When Au5K3Si2 in P-3m1, #164 is calculated with r2SCAN, the density is 7.47 g/cm³, the energy above competing phases is -2 meV/atom, the cohesive energy is 3.28 eV/atom and the states at Fermi level is 0.12 per eV per atom. We ran r2SCAN on BaCaTi2N4 in P4/nmm and found that its density is 4.63 g/cm³, its energy above competing phases is 18 meV/atom and its cohesive energy is 5.65 eV/atom. When EuGdAgS3 in C2/m is calculated with r2SCAN+rVV10, the density is 6.21 g/cm³, the energy above competing phases is 65 meV/atom, the cohesive energy is 5.01 eV/atom and the states at Fermi level is 0.10 per eV per atom. When Sn2MnTe2I2 in R-3m, #166 is calculated with r2SCAN+rVV10, the density is 5.75 g/cm³ and the cohesive energy is 3.04 eV/atom. We ran r2SCAN on MnSr2SbO6 in I4/m, #87 and found that its density is 5.97 g/cm³, its energy above competing phases is -7 meV/atom and its cohesive energy is 5.13 eV/atom. When Ti5Ca5Ge2F38 in P-1, #2 is calculated with r2SCAN+U, the density is 2.79 g/cm³ and the energy above competing phases is -3 meV/atom. We ran r2SCAN on Ni7Mg in Fm-3m, #225 and found that its density is 8.18 g/cm³, its energy above competing phases is 64 meV/atom, its cohesive energy is 4.28 eV/atom and its states at Fermi level is 0.96 per eV per atom. We ran r2SCAN on RhNaCsH5 in Pmm2, #25 and found that its density is 3.63 g/cm³, its energy above competing phases is 73 meV/atom and its cohesive energy is 2.66 eV/atom.